- Y2ZrN2 (Immm): phonons alone in r²SCAN, at 300 K r2SCAN electron mean free path at 300 K, including any spin-orbit correction 3.9 nm, r2SCAN electron-phonon resistivity at 300 K, SOC-corrected where applicable 38.29 μΩ cm
- Sc4Sb3Se (Cmmm): the Boltzmann equation for a metal (on r²SCAN's electron-phonon coupling, with PBEsol's spin-orbit correction) r2SCAN electron mean free path at 300 K, including any spin-orbit correction 11.5 nm, r2SCAN electron-phonon resistivity at 300 K, SOC-corrected where applicable 22.51 μΩ cm, line resistivity at 8 nm linewidth and 300 K (square cross-section, r2SCAN with any spin-orbit coupling correction) 38.4 μΩ cm, Drude relaxation time at 300 K (r2SCAN, with any spin-orbit correction) 18.2 fs, ρ_max/ρ_min over directions (r2SCAN, SOC-corrected where applicable) 1.07, r2SCAN electron-phonon resistivity at 300 K in the lowest-resistivity direction, including any SOC correction 21.59 μΩ cm
- PdAsS (P213): phonons alone in r²SCAN, at 300 K r2SCAN electron mean free path at 300 K, including any spin-orbit correction 6.3 nm, phonon-limited electrical resistivity at 300 K 51.54 μΩ cm